Within r2SCAN, Tl3Cu4USe6 in P21/c is found to have a mean Bader basin volume V_Bader of Tl of 30.9 Å3, a mean Bader basin volume V_Bader of Cu of 13.3 Å3, a mean Bader basin volume V_Bader of U of 19.8 Å3 and a mean Bader basin volume V_Bader of Se of 28.6 Å3. La3Mg4Sn4 in Immm was studied in r2SCAN, where its mean Bader basin volume V_Bader of La equals 26.1 Å3, its mean Bader basin volume V_Bader of Mg equals 8.4 Å3 and its mean Bader basin volume V_Bader of Sn equals 48.3 Å3. Within r2SCAN, La2Au2In in P4/mbm is found to have a mean Bader basin volume V_Bader of La of 22.7 Å3, a mean Bader basin volume V_Bader of Au of 28.7 Å3 and a mean Bader basin volume V_Bader of In of 31.1 Å3. Ba4AsI2Cl in P2/m was studied in r²SCAN+rVV10, where its mean Bader basin volume V_Bader of Ba equals 31.1 Å3, its mean Bader basin volume V_Bader of As equals 46.0 Å3, its mean Bader basin volume V_Bader of I equals 50.9 Å3 and its mean Bader basin volume V_Bader of Cl equals 33.5 Å3. Within r2SCAN, LaNi3Al9 in R32 is found to have a mean Bader basin volume V_Bader of La of 21.1 Å3, a mean Bader basin volume V_Bader of Ni of 28.0 Å3 and a mean Bader basin volume V_Bader of Al of 11.8 Å3. Within r²SCAN+rVV10, K6TeCl4 in Cmcm is found to have a mean Bader basin volume V_Bader of K of 22.8 Å3, a mean Bader basin volume V_Bader of Te of 68.1 Å3 and a mean Bader basin volume V_Bader of Cl of 39.9 Å3. SrMgAg4Al2 in R-3m was studied in r2SCAN, where its mean Bader basin volume V_Bader of Sr equals 20.6 Å3, its mean Bader basin volume V_Bader of Mg equals 5.7 Å3, its mean Bader basin volume V_Bader of Ag equals 26.8 Å3 and its mean Bader basin volume V_Bader of Al equals 15.7 Å3. Within r²SCAN+rVV10, SnCl4·3H2O in P21/c is found to have a mean Bader basin volume V_Bader of Sn of 11.7 Å3, a mean Bader basin volume V_Bader of O of 17.3 Å3, a mean Bader basin volume V_Bader of H of 1.9 Å3 and a mean Bader basin volume V_Bader of Cl of 31.1 Å3. CoTeO4 in P2/m was studied in r²SCAN+U+rVV10, where its mean Bader basin volume V_Bader of Co equals 9.8 Å3, its mean Bader basin volume V_Bader of Te equals 9.2 Å3 and its mean Bader basin volume V_Bader of O equals 13.3 Å3. TiNi15Sb4 in P4/mmm was studied in r2SCAN, where its mean Bader basin volume V_Bader of Ti equals 9.0 Å3, its mean Bader basin volume V_Bader of Ni equals 11.5 Å3 and its mean Bader basin volume V_Bader of Sb equals 16.2 Å3. Within r2SCAN, TlTiSbO6 in P312 is found to have a mean Bader basin volume V_Bader of Tl of 15.7 Å3, a mean Bader basin volume V_Bader of Ti of 6.8 Å3, a mean Bader basin volume V_Bader of Sb of 8.9 Å3 and a mean Bader basin volume V_Bader of O of 13.2 Å3. Within r²SCAN+rVV10, C14H13N5O5S in P-1 is found to have a mean Bader basin volume V_Bader of C of 8.5 Å3, a mean Bader basin volume V_Bader of H of 5.5 Å3, a mean Bader basin volume V_Bader of O of 17.8 Å3, a mean Bader basin volume V_Bader of N of 13.4 Å3 and a mean Bader basin volume V_Bader of S of 5.7 Å3. TlPbHgCl5 in C2/c was studied in r²SCAN+rVV10, where its mean Bader basin volume V_Bader of Tl equals 32.9 Å3, its mean Bader basin volume V_Bader of Pb equals 24.5 Å3, its mean Bader basin volume V_Bader of Hg equals 25.1 Å3 and its mean Bader basin volume V_Bader of Cl equals 33.3 Å3. YRhSb2 in P4/nmm was studied in r2SCAN, where its mean Bader basin volume V_Bader of Y equals 16.0 Å3, its mean Bader basin volume V_Bader of Rh equals 19.6 Å3 and its mean Bader basin volume V_Bader of Sb equals 28.2 Å3. Within r2SCAN, Co5B16 in Pmma is found to have a mean Bader basin volume V_Bader of Co of 8.6 Å3 and a mean Bader basin volume V_Bader of B of 6.7 Å3. Within r2SCAN, NiMn2Se4 in Fd-3m is found to have a mean Bader basin volume V_Bader of Ni of 14.3 Å3, a mean Bader basin volume V_Bader of Mn of 10.9 Å3 and a mean Bader basin volume V_Bader of Se of 26.1 Å3.